According to r2SCAN+rVV10, rhombohedral La$_3$Pt$_2$ in R$\bar{3}$m has a C$_{abs}$/V of a small sphere in water (400–700 nm) of 31 μm²/μm³ and a C$_{abs}$/V of a small sphere in water (700–1350 nm) of 4.9 μm²/μm³. At the r2SCAN meta-GGA level, orthorhombic La$_3$Ir$_4$Si$_4$ in Immm shows a C$_{abs}$/V of a small sphere in water (400–700 nm) of 15 μm²/μm³ and a C$_{abs}$/V of a small sphere in water (700–1350 nm) of 5.8 μm²/μm³. At the r2SCAN meta-GGA level, monoclinic AuRhSe$_4$ in P2/m shows a C$_{abs}$/V of a small sphere in water (400–700 nm) of 11 μm²/μm³ and a C$_{abs}$/V of a small sphere in water (700–1350 nm) of 1.9 μm²/μm³. According to r2SCAN meta-GGA, orthorhombic MoPd$_3$ in Pmmn has a C$_{abs}$/V of a small sphere in water (400–700 nm) of 7.5 μm²/μm³ and a C$_{abs}$/V of a small sphere in water (700–1350 nm) of 2.7 μm²/μm³. At the r2SCAN meta-GGA level, tetragonal La$_4$Ag in I4/mmm shows a C$_{abs}$/V of a small sphere in water (400–700 nm) of 17 μm²/μm³ and a C$_{abs}$/V of a small sphere in water (700–1350 nm) of 4.1 μm²/μm³. At the r2SCAN meta-GGA level, hexagonal Ca$_2$Cu$_3$Ga in P6$_3$/mmc shows a C$_{abs}$/V of a small sphere in water (400–700 nm) of 24 μm²/μm³ and a C$_{abs}$/V of a small sphere in water (700–1350 nm) of 5.4 μm²/μm³. According to r2SCAN meta-GGA, tetragonal Sr$_2$Zn$_3$Al$_4$Si in P$\bar{4}$m2 has a C$_{abs}$/V of a small sphere in water (400–700 nm) of 11 μm²/μm³ and a C$_{abs}$/V of a small sphere in water (700–1350 nm) of 6.5 μm²/μm³. At the r2SCAN meta-GGA level, tetragonal YGa$_5$Al in P4/mmm shows a C$_{abs}$/V of a small sphere in water (400–700 nm) of 11 μm²/μm³ and a C$_{abs}$/V of a small sphere in water (700–1350 nm) of 2.2 μm²/μm³. According to r2SCAN meta-GGA, hexagonal Sc$_5$Sn$_3$S in P6$_3$/mcm has a C$_{abs}$/V of a small sphere in water (400–700 nm) of 16 μm²/μm³ and a C$_{abs}$/V of a small sphere in water (700–1350 nm) of 5.3 μm²/μm³. At the r2SCAN meta-GGA level, Rh3Pd in P4/mmm shows a C$_{abs}$/V of a small sphere in water (400–700 nm) of 7.0 μm²/μm³ and a C$_{abs}$/V of a small sphere in water (700–1350 nm) of 1.4 μm²/μm³. According to r2SCAN meta-GGA, Cu2Au3Ga in Cmmm has a C$_{abs}$/V of a small sphere in water (400–700 nm) of 25 μm²/μm³ and a C$_{abs}$/V of a small sphere in water (700–1350 nm) of 1.3 μm²/μm³. According to r2SCAN meta-GGA, triclinic Mg$_4$Ag$_2$In$_3$ in P$\bar{1}$ has a C$_{abs}$/V of a small sphere in water (400–700 nm) of 7.5 μm²/μm³ and a C$_{abs}$/V of a small sphere in water (700–1350 nm) of 2.0 μm²/μm³.